We ran HSE06 hybrid DFT on filled beta-cristobalite-type CsTaN2 and found that its cell volume V is 700.6 Å³, its number of formula units Z is 8 and its volume per atom is 21.89 Å³.
We ran r2SCAN+U on NaMnOF (#156) and found that its volume of the unit cell (Z = 1) is 52.68 Å³ and its volume per atom is 13.17 Å³.
When half-Heusler TiNiGe (#216) is calculated with PET-OMAD-S (machine-learned potential), the unit cell volume (12 atoms) is 175.0 Å³ and the volume per atom is 14.59 Å³.
We ran rev-vdW-DF2 on GeGa2Sb2Te7 (P3m1) and found that its unit cell volume (12 atoms) is 351.7 Å³.
We ran PET-OMat-S (machine-learned potential) on CdFeGe2O6 (#15) and found that its unit cell volume is 506.6 Å³, its number of atoms in the cell is 40 and its volume per atom is 12.66 Å³.
When WMoS3Se (#26) is calculated with HSE06+D3, the unit cell volume (12 atoms) is 221.5 Å³.
When HfNiPb5 (#123) is calculated with DFT (PBEsol), the unit cell volume is 173.7 Å³ and the number of formula units Z is 1.
When indium monoantimonide (#87) is calculated with MACE-MPA-0 (machine-learned potential), the unit cell volume is 462.4 Å³ and the number of formula units Z is 8.
We ran DFT (PBE) on Ga2NAs (#115) and found that its conventional cell volume is 136.0 Å³ and its number of formula units Z is 2.
When lithium gallium disulfide (#8) is calculated with SevenNet-l3i5 (machine-learned potential), the cell volume V is 146.8 Å³, the number of formula units Z is 2 and the volume per atom is 18.35 Å³.
When Ti5WGe2Si2 (#65) is calculated with PET-OMAD-S (machine-learned potential), the volume of the conventional unit cell (Z = 2) is 300.1 Å³.
We ran HSE06 hybrid DFT on TiO2 (P-3m1) and found that its unit cell volume is 42.12 Å³ and its number of atoms in the cell is 3.